Computed values

formula, symmetry, method, unit-cell volume [Å³], number of formula units Z, volume per atom [Å³]
GaP, P42/mnm, LDA, 165.4, 4, 20.68